SrAu3Ga4 [P4/mmm] by r²SCAN -> shear elastic modulus 21.8 GPa, Young's modulus 59.9 GPa, Poisson's coefficient ν 0.37, mass density 9.62 g/cm^3, bulk modulus under hydrostatic loading 78.6 GPa, Ranganathan–Ostoja-Starzewski anisotropy index 0.72